At the HSE06 + SOC level, electrons in Zr3O3N2 (Cm) shows a 900 K Seebeck coefficient when doped to 1e+18 carriers per cubic centimeter of -720 uV/K, a 900 K Seebeck coefficient when doped to 1e+19 carriers per cubic centimeter of -522 uV/K, a 900 K Seebeck coefficient when doped to 1e+20 carriers per cubic centimeter of -326 uV/K and a 900 K Seebeck coefficient when doped to 1e+21 carriers per cubic centimeter of -149 uV/K.

At the r2SCAN level, the zirconium tin antimonide Zr3Sn4Sb2 (C2, no. 5) shows a volume-specific absorption cross-section σ_abs/V of a small sphere in H₂O (400–700 nm) of 11 μm²/μm³ and a volume-specific absorption cross-section σ_abs/V of a small sphere in H₂O (700–1350 nm) of 3.7 μm²/μm³.

According to r2SCAN, the scandium gold germanide Sc2AuGe2 (P4/mbm, no. 127) has an enthalpy of formation of -0.79 eV per atom.

At the r2SCAN shifted to the HSE06 gap level, the sodium strontium rhodium hydride NaSrRhH6 (F-43m, no. 216) shows a long-wavelength refractive index of 1.91, a high-frequency dielectric constant of 3.64, a n(589 nm) of 1.96, a constringence of 27, an energy at which direct absorption first reaches 1 per micrometre of 4.95 eV and a calculated absorption edge offset above E_g of 0.59 eV.

According to Hartree-Fock, Y2In3Ga3N8 (P3m1) has a frequency of the lowest Γ-point optical mode (negative values denote imaginary frequencies) of 38.42 cm^-1.

According to r2SCAN+rVV10, the cesium lithium thallium bromide CsLiTlBr3 (P21/m, no. 11) has a magnitude of the Li quadrupole coupling constant of 0.056 MHz, a highest Li NQR frequency of 0.032 MHz, a thallium electric field gradient (V_zz) of -3.33 ×10²¹ V/m² and a η_Q(Tl) of 0.41.

According to HSE06, P in place of Si at the interface of C54-TiSi2(111) on Si(001) (1.12×10¹⁴ per cm²) (remark: an idealized interface; the same calculation in r2SCAN failed its lab check) has a Φ_Bn of 0.44 eV and a p-type SBH of 0.71 eV.

According to r2SCAN + SOC, the calcium gallium arsenide Ca3GaAs3 (Pnma, no. 62) (remark: The undoped crystal's own electrons and holes change the coefficient by 10 μV/K or more up to 10¹⁹ per cm³ at 900 K, and the second set's often at heavier doping and lower temperature too. Those values hang on the gap, and on giving electrons and holes the same relaxation time. r2SCAN usually makes a gap too narrow. HSE06 gives these bands a gap of 0.95 eV) has a carrier concentration n = p in the undoped material at 600 K of 5.2e+16 cm^-3 and a carrier concentration n = p in the undoped material at 900 K of 1e+18 cm^-3.